Calculated properties

the magnesium ruthenium hydride Mg$_{2}$RuH$_{6}$ (Fm$\bar{3}$m) was studied in r2SCAN-L, where its electron effective mass equals 0.75 m_0.

Within r2SCAN meta-GGA, the (130) surface of Nb3Al (P42/n) is found to have a surface energy γ of 2.13 J/m2.